Calculated properties

At the DFT (r2SCAN) level, MoAu3 intermetallic (R-3m) shows a lowest zone-center optical phonon frequency (negative if imaginary) of 38.02 1/cm.
At the hybrid DFT (HSE06) level, an oxygen–gallium divacancy (Va(O)–Va(Ga)) in beta-gallium oxide (C2/m) (remark: v_Ga–v_O can rearrange into a lower defect; v_Ga can rearrange into a lower defect) shows an E_bind for Fermi energy at the conduction band edge (energy cost of separating the pair) of 0.68 eV and an E_bind for neutral pair from neutral constituents (energy cost of separating the pair) of 5.30 eV.